First-principles data

Within r²SCAN+U, triclinic Sr6Cr2RuO12 (P-1, #2) is found to have a total spin moment of 2.00 μB/formula unit. Within PBE+U, monoclinic Hg2CrO3 (C2/c, #15) is found to have a total spin moment of 0.00 μB/formula unit. Within r²SCAN+rVV10, rhombohedral La7OsCl12 (R-3, #148) is found to have a total spin moment of 0.00 μB/formula unit. orthorhombic TaSF3 (Immm, #71) was studied in r²SCAN+rVV10, where its total spin moment equals 0.00 μB/formula unit. orthorhombic LaIrH5 (Immm, #71) was studied in r2SCAN, where its total spin moment equals 0.00 μB/formula unit. Within HSE06, K(H2S)(SeH) (Cm) is found to have a total spin moment of 0.00 μB/formula unit. Within HSEsol, Al2Nb6O11 (P-3m1) is found to have a total spin moment of 0.00 μB/formula unit. orthorhombic SrPbMnS4 (Fdd2, #43) was studied in r²SCAN+rVV10, where its total spin moment equals 0.00 μB/formula unit. Within r2SCAN, Ti7Ni2Sb8 (Cm) is found to have a total spin moment of 0.00 μB/formula unit. trigonal ScW2N5 (P-3, #147) was studied in r2SCAN, where its total spin moment equals 0.00 μB/formula unit. Within r²SCAN+rVV10, IrVO4 (Pnc2) is found to have a total spin moment of 0.00 μB/formula unit. NbGa15Bi8P8 (C2) was studied in r²SCAN+rVV10, where its total spin moment equals 0.00 μB/formula unit. orthorhombic CoNiRu2Cu3 (Imm2, #44) was studied in PBEsol (remark: another spin order may be lower), where its total spin moment equals 0.82 μB/formula unit. Within r2SCAN, Co5O8 (F-43m) is found to have a total spin moment of 5.00 μB/formula unit. Within r2SCAN, orthorhombic CdCoF5 (Immm, #71) (remark: doubtful: two programs disagree under PBEsol; another spin order may be lower) is found to have a total spin moment of 4.00 μB/formula unit. monoclinic In2Se2S (Cc, #9) was studied in r2SCAN, where its total spin moment equals 0.00 μB/formula unit.